Formula & Space group & Method & Calculated E_gap [eV] \\
\hline
tetragonal Cs2FeF5 & P4/mmm, no. 123 & GGA-PBEsol & 1.18 \\
tetragonal Ti4Fe3Pd & P4/mmm, no. 123 & r²SCAN & 0.00 \\
Ca2RuRhO6 & C2/m & vdW-DF-cx & 0.00 \\
V6CO2 & P-31m & GGA-PBEsol & 0.00 \\